First-principles data

## Y8AlSb3Te4 [R-3m]
MACE-MPA-0 (machine-learned potential) results
cell volume per atom: 30 A^3/atom

## SnBS3 [P21/c]
r2SCAN+rVV10 results
theoretical bandgap energy: 1.9 eV

## Zr5Si3 on GaP(001)
r2SCAN with HSE06 band edges results
remark: this method failed a lab check: a barrier's change between two contacts on one III–V crystal; this method failed a lab check: a barrier's change between two nitrides or other such compounds on Si or Ge
n-type SBH: 1.12 eV
p-type SBH: 1.12 eV

## CuTe(001)/GeS(100) interface
r2SCAN+rVV10 results
shortest film–substrate distance: 3.50 Å
interfacial dipole: -0.17 eV

## MnNiCuAl [F-43m]
r2SCAN results
D(E_F): 0.43 per eV per atom

## Tl2HgSnTe4 [I-42m], holes
r2SCAN + SOC results
remark: The undoped crystal's own electrons and holes change the coefficient by 10 μV/K or more up to 10¹⁸ per cm³ at 300 K, up to 10¹⁹ at 600 K and up to 10²⁰ at 900 K, and the second set's often at heavier doping and lower temperature too. Those values, of which some even have their sign reversed, hang on the gap, and on giving electrons and holes the same relaxation time. r2SCAN usually makes a gap too narrow. HSE06 gives these bands a gap of 0.38 eV
peak τ-scaled power factor σS²/τ at 300 K: 3.7 ×10¹⁰ W/(m K² s)
peak τ-scaled power factor σS²/τ at 600 K: 10 ×10¹⁰ W/(m K² s)
peak τ-scaled power factor σS²/τ at 900 K: 19 ×10¹⁰ W/(m K² s)

## melt-quenched amorphous S0.35Si0.33Ge0.32
r2SCAN+rVV10 results
remark: a learned potential made the glass; this method failed its lab check; its conductivities tend to be low
κ at 300 K in the Allen-Feldman model: 0.297 W/m·K
coefficient of thermal diffusivity at 300 K: 0.194 mm²/s

## CdBe4Te5 [I-4m2]
AMSET (on r2SCAN's bands) results
electron mobility (μ_e) of the cell's absorber: 102.4 cm² V⁻¹ s⁻¹
hole drift mobility in the PV cell: 105.3 cm² V⁻¹ s⁻¹